Formula & Symmetry & Method & Result \\
\hline
Sn2Rh7Sr3 & R-3m, No. 166 & r²SCAN & mean Bader basin volume (Sr) 17.6 Å³; mean Bader basin volume (Rh) 21.0 Å³; mean Bader basin volume (Sn) 17.6 Å³ \\
SrZn2Al5 & Immm & r²SCAN & mean Bader basin volume (Sr) 19.2 Å³; mean Bader basin volume (Zn) 24.4 Å³; mean Bader basin volume (Al) 16.9 Å³ \\
InAg2AcF8 & P2/m, No. 10 & r²SCAN & mean Bader basin volume (Ag) 19.4 Å³; mean Bader basin volume (In) 11.4 Å³; mean Bader basin volume (Ac) 21.4 Å³; mean Bader basin volume (F) 13.9 Å³ \\
IrSc2CoO8 & Cmmm, No. 65 & r²SCAN+U & mean Bader basin volume (Co) 8.3 Å³; mean Bader basin volume (Sc) 8.3 Å³; mean Bader basin volume (Ir) 10.1 Å³; mean Bader basin volume (O) 12.6 Å³ \\
Pd4Ge & P-1, No. 2 & r²SCAN & mean Bader basin volume (Pd) 15.6 Å³; mean Bader basin volume (Ge) 12.5 Å³ \\
AuCo2Zr2 & P4/mbm, No. 127 & r²SCAN & mean Bader basin volume (Zr) 13.6 Å³; mean Bader basin volume (Co) 15.7 Å³; mean Bader basin volume (Au) 23.6 Å³ \\
BiMg2 & I4/mmm, No. 139 & r²SCAN & mean Bader basin volume (Mg) 10.2 Å³; mean Bader basin volume (Bi) 54.8 Å³ \\
SnAu5 & Cmmm, No. 65 & r²SCAN & mean Bader basin volume (Au) 18.8 Å³; mean Bader basin volume (Sn) 16.9 Å³ \\
Fe4BaSb12 & Im-3, No. 204 & r²SCAN & mean Bader basin volume (Ba) 24.4 Å³; mean Bader basin volume (Fe) 13.7 Å³; mean Bader basin volume (Sb) 26.4 Å³ \\
Mg2GaAl9 & P4/mmm & r²SCAN & mean Bader basin volume (Mg) 5.8 Å³; mean Bader basin volume (Ga) 19.9 Å³; mean Bader basin volume (Al) 19.1 Å³ \\
Pt2GaAl3 & Pmc21 & r²SCAN & mean Bader basin volume (Pt) 30.1 Å³; mean Bader basin volume (Ga) 14.1 Å³; mean Bader basin volume (Al) 6.3 Å³ \\
Al2Ga2Nd & I4/mmm, No. 139 & r²SCAN & mean Bader basin volume (Nd) 21.4 Å³; mean Bader basin volume (Ga) 26.3 Å³; mean Bader basin volume (Al) 12.0 Å³ \\
Cr2FeBiO8 & C2/m, No. 12 & r²SCAN+U & mean Bader basin volume (Bi) 12.2 Å³; mean Bader basin volume (Fe) 7.5 Å³; mean Bader basin volume (Cr) 7.1 Å³; mean Bader basin volume (O) 12.0 Å³ \\
FeNaFr2F6 & Fm-3m, No. 225 & r²SCAN+U & mean Bader basin volume (Fr) 34.1 Å³; mean Bader basin volume (Na) 9.3 Å³; mean Bader basin volume (Fe) 7.3 Å³; mean Bader basin volume (F) 15.0 Å³ \\
Au2CeSi2 & I4/mmm, No. 139 & r²SCAN & mean Bader basin volume (Ce) 20.4 Å³; mean Bader basin volume (Au) 21.8 Å³; mean Bader basin volume (Si) 15.8 Å³ \\
Ti3NSe3 & P21/m, No. 11 & r²SCAN & mean Bader basin volume (Ti) 9.6 Å³; mean Bader basin volume (N) 12.8 Å³; mean Bader basin volume (Se) 26.2 Å³ \\
Bi2Sr3O & Pbam, No. 55 & r²SCAN+rVV10 & mean Bader basin volume (Sr) 20.7 Å³; mean Bader basin volume (Bi) 50.0 Å³; mean Bader basin volume (O) 20.1 Å³ \\
CaLa2Sc & R-3m & r²SCAN & mean Bader basin volume (Ca) 23.6 Å³; mean Bader basin volume (La) 44.6 Å³; mean Bader basin volume (Sc) 28.1 Å³ \\
ZrSc2Ba3O9 & P-3m1, No. 164 & r²SCAN & mean Bader basin volume (Ba) 22.7 Å³; mean Bader basin volume (Sc) 8.1 Å³; mean Bader basin volume (Zr) 9.8 Å³; mean Bader basin volume (O) 14.1 Å³ \\
La2ScPt3Al4 & P-4m2 & r²SCAN & mean Bader basin volume (La) 22.1 Å³; mean Bader basin volume (Sc) 12.8 Å³; mean Bader basin volume (Pt) 34.2 Å³; mean Bader basin volume (Al) 11.6 Å³ \\
Ir4Dy3Ge13 & Pm-3n, No. 223 & r²SCAN & mean Bader basin volume (Dy) 15.7 Å³; mean Bader basin volume (Ir) 20.6 Å³; mean Bader basin volume (Ge) 17.8 Å³ \\
MoCrBiNaO8 & I-4, No. 82 & r²SCAN & mean Bader basin volume (Na) 8.3 Å³; mean Bader basin volume (Bi) 16.4 Å³; mean Bader basin volume (Cr) 6.7 Å³; mean Bader basin volume (Mo) 9.9 Å³; mean Bader basin volume (O) 14.2 Å³ \\
ZnHgP2O7 & C2, No. 5 & r²SCAN & mean Bader basin volume (Hg) 17.8 Å³; mean Bader basin volume (Zn) 9.0 Å³; mean Bader basin volume (P) 2.8 Å³; mean Bader basin volume (O) 13.7 Å³ \\
FeSrGe2 & P21/m, No. 11 & r²SCAN & mean Bader basin volume (Sr) 18.8 Å³; mean Bader basin volume (Fe) 15.6 Å³; mean Bader basin volume (Ge) 24.6 Å³ \\
VAgS2 & P63/mmc, No. 194 & r²SCAN & mean Bader basin volume (Ag) 21.2 Å³; mean Bader basin volume (V) 9.2 Å³; mean Bader basin volume (S) 19.7 Å³ \\
CrP2O7 & P21/c, No. 14 & r²SCAN+U & mean Bader basin volume (Cr) 6.7 Å³; mean Bader basin volume (P) 2.8 Å³; mean Bader basin volume (O) 15.2 Å³ \\
PtSmSi & I41md, No. 109 & r²SCAN & mean Bader basin volume (Sm) 18.1 Å³; mean Bader basin volume (Pt) 27.3 Å³; mean Bader basin volume (Si) 16.8 Å³ \\
PdBaSb3 & Cmcm, No. 63 & r²SCAN+rVV10 & mean Bader basin volume (Ba) 27.6 Å³; mean Bader basin volume (Pd) 22.9 Å³; mean Bader basin volume (Sb) 29.9 Å³ \\
AuRb5F8 & I-4, No. 82 & r²SCAN & mean Bader basin volume (Rb) 25.5 Å³; mean Bader basin volume (Au) 18.2 Å³; mean Bader basin volume (F) 16.5 Å³ \\
CrFeO2Br2 & Pmm2, No. 25 & r²SCAN+U+rVV10 & mean Bader basin volume (Fe) 8.6 Å³; mean Bader basin volume (Cr) 8.6 Å³; mean Bader basin volume (O) 12.2 Å³; mean Bader basin volume (Br) 32.4 Å³ \\
copper germanium sulfide & P31m, No. 157 & r²SCAN & mean Bader basin volume (Cu) 13.5 Å³; mean Bader basin volume (Ge) 14.7 Å³; mean Bader basin volume (S) 23.1 Å³ \\
TlPdPaS3 & Cmcm & r²SCAN+rVV10 & mean Bader basin volume (Tl) 28.0 Å³; mean Bader basin volume (Pd) 18.2 Å³; mean Bader basin volume (Pa) 18.5 Å³; mean Bader basin volume (S) 24.5 Å³ \\